compound, symmetry, experiment, method, remark, E_form [eV/atom]
UMn2Tl3Te6, "C2/m, monoclinic", -, r2SCAN+rVV10, -, -0.57
Rb2SeS2, Cmc21, -, r2SCAN+rVV10, -, -0.98
Ni2Se3, "R-3, rhombohedral", -, r2SCAN meta-GGA, -, -0.32
AgCuB2Se4, I-4, -, r2SCAN meta-GGA, -, -0.13
AlNi4Ca2Ge3, "P-4m2, tetragonal", -, r2SCAN meta-GGA, -, -0.54
Cd3BeTe4, "Amm2, orthorhombic", -, DFT-LDA, -, -0.31
Sn6TeSe3, Amm2, -, rev-vdW-DF2, doubtful: it includes the strain energy of another functional's geometry, -0.14
InZn2Hf3, "P4/mmm, tetragonal", -, r2SCAN meta-GGA, -, -0.21
V5Ta, "Cmmm, orthorhombic", -, HSE06 hybrid DFT, doubtful: it includes the strain energy of another functional's geometry, 0.04
C8H9NO6, Pc, -, r2SCAN+rVV10, -, -0.57
Mn5Si2, P41212, -, r2SCAN meta-GGA, -, -0.24
Cu2GeSTeSe, "P21, monoclinic", -, r2SCAN meta-GGA, -, -0.23
Ni14YLa3, "R3m, rhombohedral", -, r2SCAN+rVV10, doubtful: it includes the strain energy of another functional's geometry, -0.27
AuLaSeTe, "R-3m, rhombohedral", -, r2SCAN meta-GGA, -, -1.31
Co3WTi4, "P4/mmm, tetragonal", -, r2SCAN+rVV10, -, -0.20
Cs2KPb3PoC2O6F3, "P3m1, trigonal", -, r2SCAN meta-GGA, -, -1.84
PbZr3, "P63/mmc, hexagonal", -, DFT (PBEsol), -, -0.22
Au4Ag, "I4/m, tetragonal", -, r2SCAN meta-GGA, -, -0.04
LiCuNpS3, Cmcm, -, r2SCAN meta-GGA, -, -1.40
MgHBO2, "C2, monoclinic", -, r2SCAN+rVV10, -, -2.06
GeScBiTe4, "I-4m2, tetragonal", -, SCAN, doubtful: it includes the strain energy of another functional's geometry, -0.44
Ni3P, "I-4, tetragonal", "formation enthalpy -52.4 kcal/mol, or -0.568 eV/atom (298 K)", DFT (PBE), -, -0.45
Zn2LiCsP2, "P-3m1, trigonal", -, WC, doubtful: it includes the strain energy of another functional's geometry, -0.46
MnCu3Sb2, P4mm, -, r2SCAN meta-GGA, -, -0.01